First-principles data

## Na2S·5H2O (space group Cmcm, orthorhombic), holes
r2SCAN + SOC results
remark: The holes are so heavy that they may hop rather than move in bands, which the calculation assumes
(PF/τ)_max (300 K): 13 ×10¹⁰ W/(m K² s)
(PF/τ)_max (900 K): 14 ×10¹⁰ W/(m K² s)

## GeP7 (space group P21/c, monoclinic), free carriers (electrons)
HSE06 + SOC results
(PF/τ)_max (300 K): 12 ×10¹⁰ W/(m K² s)
(PF/τ)_max (600 K): 27 ×10¹⁰ W/(m K² s)
(PF/τ)_max (900 K): 40 ×10¹⁰ W/(m K² s)

## ordered CuAlTe1.5S0.5 (space group C2, monoclinic), free carriers (electrons)
r2SCAN + SOC results
(PF/τ)_max (300 K): 9.3 ×10¹⁰ W/(m K² s)
(PF/τ)_max (600 K): 31 ×10¹⁰ W/(m K² s)
(PF/τ)_max (900 K): 58 ×10¹⁰ W/(m K² s)

## BiP5 (space group P21/m, monoclinic), holes
r2SCAN + SOC results
remark: The undoped crystal's own electrons and holes change the coefficient by 10 μV/K or more up to 10²⁰ per cm³ at 300 K, up to 10²⁰ at 600 K and up to 10²⁰ at 900 K, and the second set's often at heavier doping and lower temperature too. Those values, of which some even have their sign reversed, hang on the overlap, and on giving electrons and holes the same relaxation time. r2SCAN can close a real gap. HSE06 gives these bands no gap
(PF/τ)_max (300 K): 3.2 ×10¹⁰ W/(m K² s)
(PF/τ)_max (600 K): 8.8 ×10¹⁰ W/(m K² s)
(PF/τ)_max (900 K): 15 ×10¹⁰ W/(m K² s)

## Ga5As2PS3 (space group Pmm2, orthorhombic), free carriers (electrons)
r2SCAN + SOC results
(PF/τ)_max (300 K, abs(S) ≥ 100 μV/K): 3.6 ×10¹⁰ W/(m K² s)
(PF/τ)_max (600 K, abs(S) ≥ 100 μV/K): 14 ×10¹⁰ W/(m K² s)
(PF/τ)_max (900 K, abs(S) ≥ 100 μV/K): 36 ×10¹⁰ W/(m K² s)

## Li2(BF4)F (space group I41/amd), electrons
HSE06 + SOC results
(PF/τ)_max (300 K): 3.6 ×10¹⁰ W/(m K² s)
(PF/τ)_max (600 K): 9.8 ×10¹⁰ W/(m K² s)
(PF/τ)_max (900 K): 18 ×10¹⁰ W/(m K² s)

## ordered W0.875Mo0.125Se2 (space group P-6m2, hexagonal), holes
r2SCAN + SOC results
remark: The undoped crystal's own electrons and holes change the coefficient by 10 μV/K or more up to 10¹⁸ per cm³ at 900 K, and the second set's often at heavier doping and lower temperature too. Those values hang on the gap, and on giving electrons and holes the same relaxation time. r2SCAN usually makes a gap too narrow. HSE06 gives these bands a gap of 1.40 eV
(PF/τ)_max (300 K, abs(S) ≥ 100 μV/K): 7.1 ×10¹⁰ W/(m K² s)

## MgSi2B12 (space group Pnma, orthorhombic), holes
HSE06 + SOC results
(PF/τ)_max (300 K): 12 ×10¹⁰ W/(m K² s)
(PF/τ)_max (600 K): 24 ×10¹⁰ W/(m K² s)
(PF/τ)_max (900 K): 35 ×10¹⁰ W/(m K² s)

## MgAl2Se4 (space group R-3m, rhombohedral), free carriers (electrons)
HSE06 + SOC results
(PF/τ)_max (300 K): 22 ×10¹⁰ W/(m K² s)
(PF/τ)_max (600 K): 64 ×10¹⁰ W/(m K² s)
(PF/τ)_max (900 K): 110 ×10¹⁰ W/(m K² s)

## K2SnAs2S6 (space group P-3, trigonal), free carriers (electrons)
r2SCAN + SOC results
(PF/τ)_max (300 K): 3.3 ×10¹⁰ W/(m K² s)
(PF/τ)_max (600 K): 9.1 ×10¹⁰ W/(m K² s)
(PF/τ)_max (900 K): 15 ×10¹⁰ W/(m K² s)

## ordered BaSe0.75S0.25 (space group R-3m, rhombohedral), holes
r2SCAN + SOC results
(PF/τ)_max (300 K): 13 ×10¹⁰ W/(m K² s)
(PF/τ)_max (600 K): 27 ×10¹⁰ W/(m K² s)
(PF/τ)_max (900 K): 39 ×10¹⁰ W/(m K² s)

## Bi2O2Te (space group I4/mmm, tetragonal), holes
HSE06 + SOC results
(PF/τ)_max (300 K): 22 ×10¹⁰ W/(m K² s)
(PF/τ)_max (600 K): 38 ×10¹⁰ W/(m K² s)
(PF/τ)_max (900 K): 49 ×10¹⁰ W/(m K² s)